palladium(II) fluoride [Pbca] by DFT (r2SCAN) -> calculated derivative of the band gap with respect to ln V 1.70 eV, calculated logarithmic volume derivative of the minimum direct bandgap 0.88 eV